First-principles data

Crystal & Symmetry & Theory & Mean net atomic charge of Zn from Bader analysis [e] & Mean net atomic charge of Co from Bader analysis [e] & Mean net atomic charge of W from Bader analysis [e] & Mean net atomic charge of O from Bader analysis [e] \\
\hline
rhombohedral Zn2CoWO6 & R3 & r2SCAN+U & 1.37 & 1.46 & 3.20 & -1.23 \\